First-principles data

1. HfIn2I2Br4 (C2/m): r2SCAN+rVV10 unsigned quadrupole coupling constant (QCC) of Hf 897 MHz, highest Hf NQR frequency 192 MHz, principal component of the electric field gradient at the iodine site 15.5 ×10²¹ V/m², EFG asymmetry parameter η at the I site 0.16, unsigned quadrupole coupling constant (QCC) of I 258 MHz, highest I NQR frequency 76.9 MHz
2. PdPt7Ge2Bi2 (I4/mmm): DFT-r2SCAN unsigned quadrupole coupling constant (QCC) of Bi 65.0 MHz, highest Bi NQR frequency 10.8 MHz
3. C4H12N6NiS2 (P2_1/c): r2SCAN+rVV10 unsigned quadrupole coupling constant (QCC) of S 32.2 MHz, highest S NQR frequency 16.4 MHz
4. SnZrCo2 (P6_3/mmc): DFT-r2SCAN unsigned quadrupole coupling constant (QCC) of Zr 8.44 MHz, highest Zr NQR frequency 2.50 MHz, principal component of the electric field gradient at the tin site 14.1 ×10²¹ V/m², EFG asymmetry parameter η at the Sn site 0.01
5. AlMg3Ba2 (R-3m): DFT-r2SCAN unsigned quadrupole coupling constant (QCC) of Mg 0.913 MHz, highest Mg NQR frequency 0.251 MHz, principal component of the electric field gradient at the aluminum site 1.57 ×10²¹ V/m², EFG asymmetry parameter η at the Al site 0.00, unsigned quadrupole coupling constant (QCC) of Al 5.58 MHz, highest Al NQR frequency 1.67 MHz
6. Au6Ca2GeSi (Pmmn): DFT-r2SCAN unsigned quadrupole coupling constant (QCC) of Ge 19.5 MHz, highest Ge NQR frequency 3.24 MHz, principal component of the electric field gradient at the silicon site 0.48 ×10²¹ V/m²
7. L10 ZnNi: DFT-r2SCAN unsigned quadrupole coupling constant (QCC) of Zn 1.07 MHz, highest Zn NQR frequency 0.320 MHz
8. C12H19BiN2O4S (Pc): r2SCAN+rVV10 unsigned quadrupole coupling constant (QCC) of S 5.58 MHz, highest S NQR frequency 3.06 MHz